Compound, Symmetry, Functional, Result
TiMnO4, P2_1/c, r²SCAN+U, mean on site force constant (Mn) 411 N/m; mean on site force constant (Ti) 277 N/m; mean on site force constant (O) 231 N/m
colquiriite-type GaCaLiF6, -, r²SCAN, mean on site force constant (Li) 59 N/m; mean on site force constant (Ca) 142 N/m; mean on site force constant (Ga) 389 N/m; mean on site force constant (F) 123 N/m